r2SCAN with HSE06 band edges predicts that N_O in scheelite-type SrMoO4 (remark: further charges may be stable) has an E(-1/0) - E_VBM of 2.45 eV and an E_CBM - E(-1/0) of 2.79 eV. DD-RSH-CAM gives V_O in RbH2PO3 (P21/c) (Wyckoff position 4e at (0.33, 0.13, 0.76)) an E(0/+2) - E_VBM of 5.21 eV and an E_CBM - E(0/+2) of 5.99 eV. r2SCAN with HSE06 band edges predicts that C on O's site in AgAlO2 (P63/mmc) has an E(0/+1) - E_VBM of 0.99 eV, an E_CBM - E(0/+1) of 1.85 eV, an E(-1/0) - E_VBM of 2.33 eV and an E_CBM - E(-1/0) of 0.51 eV. HSE06 predicts that Na_Ga in Na2Ga2GeO6 (C2/m) (remark: further charges may be stable) has an E(-2/-1) - E_VBM of 1.62 eV and an E_CBM - E(-2/-1) of 3.53 eV.